{"formula": "B12P6As3BiSb2", "sg": "Pm", "xc": "PBEsol", "volume of the unit cell (24 atoms) [Å³]": 326.8}
{"formula": "GePb3C4", "sg": "Pmm2", "xc": "r2SCAN+rVV10", "conventional cell volume [Å³]": 134.9, "number of formula units Z": 1}
{"formula": "AcAl2Si2", "sg": "I4/mmm", "xc": "PBEsol", "unit cell volume [Å³]": 199.7, "number of atoms in the cell": 10, "volume per atom [Å³]": 19.97}
{"formula": "B2CN", "sg": "Amm2", "xc": "r²SCAN", "conventional cell volume [Å³]": 82.64, "number of formula units Z": 2}
{"formula": "MgZnO2", "sg": "I41/amd", "xc": "r²SCAN", "volume of the unit cell [Å³]": 152.2, "number of formula units Z": 4}
{"formula": "KCuS", "sg": "Pnma", "xc": "r²SCAN", "volume of the unit cell (Z = 4) [Å³]": 352.8}
{"formula": "Ca2AgZn", "sg": "P4/mmm", "xc": "r²SCAN", "unit-cell volume [Å³]": 98.80, "number of atoms in the cell": 4}
{"formula": "In3Ga5Se5S3", "sg": "P3m1", "xc": "PET-OMat-S+D3(BJ) (machine-learned potential)", "cell volume [Å³]": 401.6, "number of formula units Z": 1, "volume per atom [Å³]": 25.10}
{"formula": "Ruddlesden–Popper Sr4Ru3O10", "sg": "Cmce", "xc": "r²SCAN", "conventional cell volume (Z = 4) [Å³]": 871.1}
{"formula": "Ba8CaAl12GeO24", "sg": "Pm-3m", "xc": "r²SCAN", "unit cell volume [Å³]": 899.8, "number of atoms in the cell": 46, "volume per atom [Å³]": 19.56}
{"formula": "4H-germanium carbide", "sg": "P63mc", "xc": "GFN1-xTB (tight binding)", "volume of the unit cell (Z = 4) [Å³]": 99.40}
{"formula": "LaRuC2", "sg": "Cmcm", "xc": "PBEsol", "volume of the unit cell (Z = 4) [Å³]": 222.9}
{"formula": "ordered Sc0.5Al0.5N", "sg": "C2/m", "xc": "PET-OMAD-S (machine-learned potential)", "volume of the unit cell [Å³]": 183.2, "number of atoms in the cell": 16, "volume per atom [Å³]": 11.45}
{"formula": "Ba2PBr", "sg": "R-3m", "xc": "r²SCAN", "cell volume (hexagonal axes, Z = 3) [Å³]": 451.1}
{"formula": "Cs2AgCaBr6", "sg": "P4/mmm", "xc": "r2SCAN+rVV10", "volume of the unit cell (Z = 1) [Å³]": 336.8, "volume per atom [Å³]": 33.68}
{"formula": "MgLaCdIn", "sg": "F-43m", "xc": "PET-MAD-S 1.6 (machine-learned potential)", "volume of the conventional unit cell [Å³]": 407.6, "number of formula units Z": 4, "volume per atom [Å³]": 25.48}
{"formula": "Zr3O", "sg": "Cmmm", "xc": "r²SCAN", "unit cell volume (8 atoms) [Å³]": 142.3}
{"formula": "RuPb2", "sg": "I4/mcm", "xc": "r2SCAN+SOC", "unit cell volume (12 atoms) [Å³]": 260.6, "volume per atom [Å³]": 21.72}
{"formula": "FeNi4In5", "sg": "P4/mmm", "xc": "SevenNet-l3i5 (machine-learned potential)", "conventional cell volume [Å³]": 156.6, "number of formula units Z": 1, "volume per atom [Å³]": 15.66}
{"formula": "YMn2GeSi", "sg": "I4mm", "xc": "MACE-MPA-0 (machine-learned potential)", "conventional cell volume [Å³]": 163.6, "number of formula units Z": 2}
{"formula": "LaAuZn", "sg": "P-6m2", "xc": "PBEsol", "volume of the conventional unit cell (Z = 1) [Å³]": 67.02, "volume per atom [Å³]": 22.34}
{"formula": "Li3LuBi2S6", "sg": "P-3m1", "xc": "r2SCAN+D4", "unit cell volume (12 atoms) [Å³]": 245.8}
{"formula": "Na2LiTlF6", "sg": "R-3", "xc": "r²SCAN", "unit cell volume (hexagonal axes, Z = 3) [Å³]": 387.3}
{"formula": "NdCu9Sn4", "sg": "I4/mcm", "xc": "r²SCAN", "volume of the conventional unit cell [Å³]": 903.3, "number of atoms in the cell": 56}